DFT results

orthorhombic AuY2S [#63] / DFT (r2SCAN) / R at λ = 450 nm 32 % / R at λ = 550 nm 51 % / R at λ = 633 nm 58 % / R at λ = 650 nm 57 %